We ran DFT (LDA) on orthorhombic CdHOF in #31 and found that its unit cell volume is 85.98 Å³ and its number of formula units Z is 2.

When tetragonal CaGd2Te4 in #122 is calculated with DFT-r2SCAN, the unit-cell volume is 852.9 Å³ and the number of atoms in the cell is 28.

When orthorhombic La4Ru2Pd in #43 is calculated with DFT-r2SCAN, the volume of the unit cell (56 atoms) is 1485 Å³.

We ran PBE+D3(BJ) on monoclinic ordered TaReS2.5Te1.5 in #8 and found that its conventional cell volume is 486.2 Å³ and its number of atoms in the cell is 24.

We ran WC on cubic NiAuIn in #216 and found that its volume of the conventional unit cell is 213.4 Å³ and its number of atoms in the cell is 12.

We ran DFT-PBEsol on rhombohedral BaSrPbV2O8 in #160 and found that its volume of the unit cell (hexagonal axes, 39 atoms) is 575.0 Å³.

When tetragonal ordered Sn0.5Si6.5Pb in #111 is calculated with DFT-PBEsol, the unit cell volume is 364.6 Å³ and the number of atoms in the cell is 16.

When orthorhombic GaOF in #59 is calculated with optB86b-vdW, the conventional cell volume (Z = 2) is 66.78 Å³ and the volume per atom is 11.13 Å³.

We ran r2SCAN+rVV10 on monoclinic Sn3S4 in #12 and found that its conventional cell volume is 338.5 Å³ and its number of atoms in the cell is 14.

When trigonal NaPbIrH6 in #156 is calculated with DFT (LDA), the unit cell volume (9 atoms) is 95.68 Å³.

When MgZnCl4 in P-4m2 is calculated with PET-MAD-S 1.6+D3(BJ) (machine-learned potential), the volume of the unit cell is 147.5 Å³ and the number of atoms in the cell is 6.

When Ca4Bi4O8IBr3 in Cm is calculated with MACE-MPA-0 (machine-learned potential), the unit cell volume is 853.1 Å³ and the number of formula units Z is 2.

We ran HSEsol on orthorhombic NaLiB2C2 in #25 and found that its unit cell volume is 51.39 Å³ and its number of formula units Z is 1.

We ran DFT-r2SCAN on rhombohedral KZnH3 in #160 and found that its cell volume V (hexagonal axes) is 229.3 Å³ and its number of formula units Z is 3.

We ran MACE-MPA-0 (machine-learned potential) on β-WP2 and found that its volume of the conventional unit cell is 175.2 Å³ and its number of atoms in the cell is 12.

We ran DFT-PBEsol on TlCoF6 in R-3 and found that its volume of the unit cell (hexagonal axes, Z = 3) is 331.3 Å³ and its volume per atom is 13.80 Å³.

When rhombohedral Cd2PCl in #160 is calculated with PBE+D3(BJ), the volume of the unit cell (hexagonal axes) is 334.5 Å³, the number of atoms in the cell is 12 and the volume per atom is 27.87 Å³.

When triclinic ordered Zr0.25Hf0.25Ti0.5O2 in #2 is calculated with DFT-PBE, the cell volume is 141.1 Å³ and the number of atoms in the cell is 12.

When rhombohedral Hg2CrPaO6 in #148 is calculated with r2SCAN+U, the conventional cell volume (hexagonal axes, 30 atoms) is 391.2 Å³.

We ran DFT-HSE06 on tetragonal Ni9ZnP2 in #123 and found that its unit-cell volume (12 atoms) is 126.1 Å³.

When monoclinic W2AlC in #8 is calculated with SevenNet-0 (machine-learned potential), the conventional cell volume (Z = 2) is 107.1 Å³.

When TiGe2 in I4/mmm is calculated with DFT-PBEsol, the unit-cell volume is 94.39 Å³ and the number of formula units Z is 2.

When orthorhombic ordered In0.25Al0.75As0.75P0.25 in #38 is calculated with DFT-PBEsol, the volume of the conventional unit cell is 375.4 Å³, the number of atoms in the cell is 16 and the volume per atom is 23.46 Å³.

When monoclinic Co2Pt2Ni3 in #12 is calculated with DFT-r2SCAN, the cell volume (14 atoms) is 170.1 Å³.